DFT results

According to DFT-LDA, bcc arsenic has a unit cell volume (2 atoms) of 35.81 Å³. At the EAM (force field) level, ZrPd₈ (I4/mmm) shows a unit cell volume of 283.1 Å³ and a number of formula units Z of 2. At the rev-vdW-DF2 level, HfZr₂S₆ (P3̄1m) shows a unit cell volume (9 atoms) of 200.1 Å³. According to DFT-LDA, antimony tribromide (SbBr₃) (P3̄1m) has a unit cell volume of 252.7 Å³ and a number of formula units Z of 2. At the r2SCAN meta-GGA level, MgZr₂Ru₅B₂ (P4/mbm) shows a unit cell volume of 272.4 Å³ and a number of formula units Z of 2. At the DFT (PBEsol) level, VNiGe (P4/nmm) shows a unit cell volume of 76.85 Å³ and a number of formula units Z of 2. At the HSEsol level, In₃GaO₆ (R3̄) shows a unit cell volume (hexagonal axes) of 711.6 Å³ and a number of formula units Z of 6. According to r2SCAN+SOC, NbMo₄PtAl₂ (Pm) has a unit cell volume of 124.1 Å³, a number of atoms in the cell of 8 and a volume per atom of 15.51 Å³. At the r2SCAN meta-GGA level, AuGaSn (P4/nmm) shows a unit cell volume (6 atoms) of 132.1 Å³. At the DFT (PBE) level, NbV₂Si₆ (C2/m) shows a unit cell volume (Z = 2) of 243.6 Å³. According to DFT-LDA, Zn2SnSiP4 (I-4) has a unit cell volume of 318.7 Å³ and a number of formula units Z of 2. According to MACE-MPA-0 (machine-learned potential), Ti₂GeSi₃ (C222) has a unit cell volume of 349.0 Å³ and a number of formula units Z of 4. At the r2SCAN meta-GGA level, LaCo₅Si₃ (Cmcm) shows a unit cell volume (Z = 4) of 505.8 Å³. At the rev-vdW-DF2 level, indium niobate (InNbO₄) (P2/c) shows a unit cell volume (Z = 2) of 146.9 Å³ and a volume per atom of 12.24 Å³. At the DFT (PBEsol) level, Mg₈ScPt₆ (R3̄) shows a unit cell volume (hexagonal axes) of 830.9 Å³ and a number of formula units Z of 3. According to r2SCAN meta-GGA, Os₃Si (P4/mmm) has a unit cell volume of 53.40 Å³ and a number of formula units Z of 1. At the r2SCAN meta-GGA level, ZrPdNiSn (F4̄3m) shows a unit cell volume of 267.8 Å³ and a number of atoms in the cell of 16. According to DFT (PBE), RbKMnF4 (I4mm) has a unit cell volume of 252.1 Å³ and a number of atoms in the cell of 14. At the r2SCAN meta-GGA level, TiPtNiZn (F222) shows a unit cell volume of 216.3 Å³, a number of formula units Z of 4 and a volume per atom of 13.52 Å³. According to HSE06 hybrid DFT, Na4AuI5 (R-3m) has a unit cell volume (hexagonal axes) of 982.1 Å³ and a number of atoms in the cell of 30. At the DFT (PBEsol) level, CuGaCl₃Br (P1) shows a unit cell volume of 156.8 Å³, a number of formula units Z of 1 and a volume per atom of 26.13 Å³. According to SevenNet-l3i5 (machine-learned potential), MnAu₂Ag (I4̄m2) has a unit cell volume (Z = 2) of 138.1 Å³. At the DFT (PBEsol) level, CuWN₂ (P6₃/mmc) shows a unit cell volume of 77.67 Å³ and a number of formula units Z of 2. At the r2SCAN+rVV10 level, RbI2Br (Pnma) shows a unit cell volume of 626.1 Å³ and a number of atoms in the cell of 16. According to r2SCAN meta-GGA, Ba2SrAu (Amm2) has a unit cell volume (Z = 2) of 385.0 Å³. At the r2SCAN meta-GGA level, Sc3Pt2 (P-3m1) shows a unit cell volume of 101.4 Å³ and a number of formula units Z of 1. At the DFT (PBEsol) level, Sn₅STe₄ (R3̄m) shows a unit cell volume (hexagonal axes) of 882.7 Å³, a number of formula units Z of 3 and a volume per atom of 29.42 Å³. At the WC level, Li₂LuYSe₄ (P2/m) shows a unit cell volume of 175.3 Å³ and a number of formula units Z of 1. At the r2SCANh level, TlAg₁₄In₆Ga₇O₂₈ (P3̄) shows a unit cell volume (56 atoms) of 745.9 Å³. According to r2SCAN meta-GGA, Na₃PaF₇ (Cm) has a unit cell volume of 335.5 Å³ and a number of formula units Z of 2. According to vdW-DF-C09, Au2Se3 (Fdd2) (remark: doubtful: it relaxed to a cell whose proportions differ from the given one's by over 8%) has a unit cell volume (Z = 8) of 917.3 Å³ and a volume per atom of 22.93 Å³. According to PBEsol+D3(BJ), MgHgZnSe₃ (P3m1) has a unit cell volume (6 atoms) of 149.9 Å³.